compound & symmetry & theory & result \\
\hline
OTi3 & R-3, rhombohedral & r²SCAN & conventional cell volume (hexagonal axes) 326.4 Å³; number of formula units Z 6 \\
BrH2Np & R-3m, rhombohedral & r2SCAN+rVV10 & unit cell volume (hexagonal axes) 404.9 Å³; number of atoms in the cell 24 \\
Na2PtP2 & Cmcm & PET-OMAD-S (machine-learned potential) & volume of the unit cell (20 atoms) 415.9 Å³; volume per atom 20.79 Å³ \\
Ag4GeS6Ti & P1, triclinic & PET-OMAD-S (machine-learned potential) & conventional cell volume (12 atoms) 257.2 Å³ \\
Mg2Sn2Zn & P2/c, monoclinic & r²SCAN & volume of the unit cell (10 atoms) 237.7 Å³; volume per atom 23.77 Å³ \\
perovskite KO3Ta & - & HSE06 & unit cell volume 63.42 Å³; number of formula units Z 1 \\
PdSb2U & P4/nmm, tetragonal & r²SCAN & unit cell volume 189.8 Å³; number of formula units Z 2 \\
TiW2NbO8 & P2/m & PBEsol & cell volume (Z = 1) 132.6 Å³; volume per atom 11.05 Å³ \\
AsBe2Na2P & Pmmn, orthorhombic & r²SCAN & unit cell volume (12 atoms) 214.2 Å³ \\
TiTc & Pm-3m & r²SCAN & volume of the unit cell (Z = 1) 29.52 Å³ \\
Al2O6PbSr & I-42m, tetragonal & PBEsol & unit-cell volume (20 atoms) 212.5 Å³; volume per atom 10.62 Å³ \\
K3Se4V & I-43m, cubic & LDA & conventional cell volume 450.5 Å³; number of formula units Z 2 \\